Simulation summary

[r2SCAN+rVV10] Ca₂HfTiN₄ (Pmm2, orthorhombic): magnetic moment = 0.00 μB/formula unit
[r²SCAN] Y3CoZn (P-1): total magnetic moment per formula unit = 0.00 μB